Calculated properties

the Boltzmann equation for a metal (on r2SCAN's electron-phonon coupling, with PBEsol's spin-orbit correction) gives Sc2TaC2 (No. 15) a r2SCAN electron mean free path at room temperature, including any spin-orbit correction of 9.2 nm, a resistivity due to phonon scattering at room temperature, calculated with the r2SCAN functional and any correction for spin-orbit interaction of 28.78 μΩ-cm, a r2SCAN square-wire resistivity ρ (w = 8 nm, T = 300 K, any SOC correction included) of 54.9 μΩ-cm, a r2SCAN Drude scattering time τ of electrons at room temperature, including any SOC correction of 23.0 fs, a ratio of worst-direction to best-direction resistivity in r2SCAN, after any SOC correction of 2.37 and a ρph(300 K) along the best-conducting direction (r2SCAN, SOC-corrected where applicable) of 19.43 μΩ-cm.

the Boltzmann equation for a metal (on r2SCAN's electron-phonon coupling, with PBEsol's spin-orbit correction) gives Ta4W3Ru (Pmmm) a r2SCAN electron mean free path at room temperature, including any spin-orbit correction of 16.9 nm, a resistivity due to phonon scattering at room temperature, calculated with the r2SCAN functional and any correction for spin-orbit interaction of 8.04 μΩ-cm, a r2SCAN square-wire resistivity ρ (w = 8 nm, T = 300 K, any SOC correction included) of 20.6 μΩ-cm, a Drude relaxation time at room temperature of 20.8 fs, a ratio of worst-direction to best-direction resistivity in r2SCAN, after any SOC correction of 1.29 and a ρph(300 K) along the best-conducting direction (r2SCAN, SOC-corrected where applicable) of 7.05 μΩ-cm.

phonons alone in r2SCAN, at 300 K gives Sc3TiN4 (No. 65) a r2SCAN electron mean free path at room temperature, including any spin-orbit correction of 12.0 nm and an electron-phonon resistivity ρe-ph at room temperature of 14.69 μΩ-cm.

phonons alone in r2SCAN, at 300 K predicts that Sc3AsS2 (No. 71) has a r2SCAN electron mean free path at room temperature, including any spin-orbit correction of 5.5 nm and an electron-phonon resistivity ρe-ph at room temperature of 22.36 μΩ-cm.